First-principles data

compound & symmetry & method & theoretical gap of one spin [eV] \\
\hline
Ag3MoI2Cl6 & C2/m & HSE06 hybrid DFT & 1.82 \\
Eu2Br5 & P21/m & HSE06 hybrid DFT & 4.73 \\
Cs$_{3}$TlPu$_{2}$Cl$_{9}$ & #12 & HSE06 hybrid DFT & 5.06 \\
CrSnO$_{4}$ & #119 & HSE06 hybrid DFT & 3.55 \\
BaLaNiO$_{4}$ & #107 & HSE06 hybrid DFT & 3.45 \\
CsCm$_{2}$F$_{8}$ & #12 & HSE06 hybrid DFT & 7.72 \\
Ba2BiMnTe5 & Cmc21 & HSE06 hybrid DFT & 2.02 \\
Cu3MgNi4O12 & Im-3 & HSE06 hybrid DFT & 2.53 \\
Ni$_{4}$Pt$_{2}$O$_{9}$ & #165 & HSE06 hybrid DFT & 3.71 \\
Ba3Ti2TaO9 & P-3m1 & HSE06 hybrid DFT & 3.99 \\
NaCu3F6 & Cmmm & HSE06 hybrid DFT & 4.36 \\
KZn3(CO3)4 & R32 & HSE06 hybrid DFT & 6.58 \\
BaSrBiMgO$_{6}$ & #216 & HSE06 hybrid DFT & 3.34 \\